Simulation summary

rhombohedral TmMo6Se8 (space group R-3) by r²SCAN -> nearest neighbours (Mo–Se) 2.52 Å, nearest neighbours (Tm–Se) 2.76 Å
tetragonal LaZn2PN4 (space group I-42m) by r²SCAN -> nearest neighbours (P–N) 1.66 Å, nearest neighbours (Zn–N) 2.07 Å, nearest neighbours (La–N) 2.51 Å
monoclinic NaPuI4 (space group C2/m) by r²SCAN+rVV10 -> nearest neighbours (Pu–I) 3.05 Å, nearest neighbours (Na–I) 3.17 Å
rhombohedral Ti3Ta2Al2 (space group R-3m) by r²SCAN -> nearest neighbours (Ti–Al) 2.72 Å, nearest neighbours (Ti–Ta) 2.78 Å